Simulation summary

| Crystal | Space group | Method | Remark | Result |
|---|---|---|---|---|
| NiAs-type manganese telluride | - | LDA | - | unit-cell volume (Z = 2) 73.15 Å³ |
| Y6As2Sb3Bi | C2/m | r²SCAN | - | unit cell volume 681.5 Å³; number of atoms in the cell 24 |
| monoclinic Mg2ZnC3N6 | C2/m, No. 12 | r²SCAN | - | unit-cell volume 258.4 Å³; number of formula units Z 2 |
| tetragonal MgFeGa | I4mm, No. 107 | r²SCAN | not the ground state; doubtful | volume of the conventional unit cell (Z = 2) 93.78 Å³; volume per atom 15.63 Å³ |
| tetragonal BaSrCa2Ni4Si4 | I4mm, No. 107 | OFR2 | - | volume of the unit cell 520.2 Å³; number of atoms in the cell 24 |
| tetragonal Ba2HfSe4 | I4/mmm, No. 139 | MACE-MPA-0 (machine-learned potential) | - | conventional cell volume (14 atoms) 442.3 Å³ |
| LaSeI | R-3m | HSE06+D3 | - | unit-cell volume (hexagonal axes, Z = 6) 636.8 Å³ |
| Cu3Mn(BrO3)6 | P-1 | r²SCAN | - | cell volume 393.4 Å³; number of formula units Z 1 |
| monoclinic Ge4STe3 | Pm, No. 6 | GGA-PBEsol | - | unit cell volume (8 atoms) 198.1 Å³; volume per atom 24.76 Å³ |
| monoclinic AgHgPS4 | Pc, No. 7 | PET-OMAD-S+D3(BJ) (machine-learned potential) | - | volume of the unit cell 280.0 Å³; number of atoms in the cell 14 |
| tetragonal TaWC2 | P4/mmm, No. 123 | GGA-PBE | - | volume of the conventional unit cell 43.46 Å³; number of atoms in the cell 4; volume per atom 10.86 Å³ |
| monoclinic hafnium titanate | P2_1/m, No. 11 | PET-MAD-S 1.6 (machine-learned potential) | - | cell volume V 216.1 Å³; number of atoms in the cell 12 |